DFT results

With r2SCAN with HSE06 band edges, we obtain for Co on Zn's site in Li3Zn2SbO6 (C2/m) a number of unpaired spins in charge state +2 of 1, a number of unpaired spins in charge state +1 of 0.00, a number of unpaired spins in charge state 0 of 3 and a number of unpaired spins in charge state -1 of 2.

With r2SCAN with HSE06 band edges, we obtain for Nb substituting for Zr in ordered CaZr0.5Ti0.5SiO5 (No. 2) (remark: further charges may be stable) a number of unpaired spins in charge state +1 of 0.00 and a number of unpaired spins in charge state 0 of 1.

With r2SCAN with HSE06 band edges, we obtain for Ti substituting for Ta in orthorhombic Ta2ZnO6 (Wyckoff 4c, x = 0, y = 0.78, z = 0.25) (remark: further charges may be stable) a number of unpaired spins in charge state -1 of 0.00 and a number of unpaired spins in charge state -2 of 1.

With r2SCAN with HSE06 band edges, we obtain for a Ta interstitial in holmium tantalum oxide (HoTaO4) (No. 15) a number of unpaired spins in charge state +5 of 0.00, a number of unpaired spins in charge state +3 of 0.00, a number of unpaired spins in charge state +2 of 1, a number of unpaired spins in charge state +1 of 0.00, a number of unpaired spins in charge state 0 of 1 and a number of unpaired spins in charge state -1 of 0.00.

With r2SCAN with HSE06 band edges, we obtain for Mg substituting for Cu in VCu3Te3S (No. 160) (remark: further charges may be stable) a number of unpaired spins in charge state +1 of 0.00 and a number of unpaired spins in charge state 0 of 1.

Calculations on C on N's site in InAlN2 (Pmc21) (site 2a at 0 0.19 0.59) with r2SCAN with HSE06 band edges yield a number of unpaired spins in charge state 0 of 1 and a number of unpaired spins in charge state -1 of 0.00.

With r2SCAN+rVV10 with HSE06 band edges, we obtain for Mg substituting for Al in defect chalcopyrite Al2CdTe4 (Wyckoff 2c, x = 0, y = 0.5, z = 0.25) (remark: further charges may be stable) a number of unpaired spins in charge state 0 of 1 and a number of unpaired spins in charge state -1 of 0.00.

With r2SCAN with HSE06 band edges, we obtain for a vacant Ga site in silver magnesium gallium sulfide (AgMg2GaS4) (No. 121) (remark: further charges may be stable) a number of unpaired spins in charge state +3 of 0.00, a number of unpaired spins in charge state +2 of 1, a number of unpaired spins in charge state +1 of 0.00, a number of unpaired spins in charge state 0 of 1, a number of unpaired spins in charge state -1 of 0.00 and a number of unpaired spins in charge state -2 of 1.

Calculations on Ag on Cd's site in wurtzite CdTe (P63mc) with r2SCAN+rVV10 with HSE06 band edges yield a number of unpaired spins in charge state 0 of 1 and a number of unpaired spins in charge state -1 of 0.00.

With r2SCAN with HSE06 band edges, we obtain for Al substituting for Be in potassium sodium beryllium oxide (K2Na4Be2O5) (No. 136) a number of unpaired spins in charge state +1 of 0.00 and a number of unpaired spins in charge state 0 of 1.

Calculations on antisite Ca on the Ni sublattice in calcium nickel oxide (Ca4NiO6) (No. 167) with r2SCAN with HSE06 band edges (remark: further charges may be stable) yield a number of unpaired spins in charge state 0 of 0.00, a number of unpaired spins in charge state -1 of 1 and a number of unpaired spins in charge state -2 of 0.00.

Calculations on antisite Ba on the Sn sublattice in barium tin oxide (Ba4Sn3O10) (No. 139) (Wyckoff position 2a (0, 0, 0)) with r2SCAN with HSE06 band edges yield a number of unpaired spins in charge state -1 of 1 and a number of unpaired spins in charge state -2 of 0.00.

Calculations on Hg vacancy in MgHgSn2P4 (I-4) with r2SCAN+rVV10 with HSE06 band edges (remark: further charges may be stable) yield a number of unpaired spins in charge state +2 of 0.00, a number of unpaired spins in charge state +1 of 1 and a number of unpaired spins in charge state -2 of 0.00.

Calculations on a vacant O site in CaGeO3 perovskite (No. 62) (8d site (0.21, 0.54, 0.71)) with r2SCAN with HSE06 band edges yield a number of unpaired spins in charge state +2 of 0.00, a number of unpaired spins in charge state +1 of 1 and a number of unpaired spins in charge state 0 of 0.00.

With r2SCAN+rVV10 with HSE06 band edges, we obtain for antisite Se on the Ga sublattice in Ga5As3Se3 (No. 25) (site multiplicity 2, Wyckoff letter h, frac. coords 0.5 0.17 0.5) a number of unpaired spins in charge state +1 of 0.00, a number of unpaired spins in charge state 0 of 1 and a number of unpaired spins in charge state -1 of 0.00.

Calculations on a vacant Rh site in RhSr2SbO6 (No. 14) with r2SCAN with HSE06 band edges (remark: further charges may be stable) yield a number of unpaired spins in charge state -2 of 1 and a number of unpaired spins in charge state -3 of 0.00.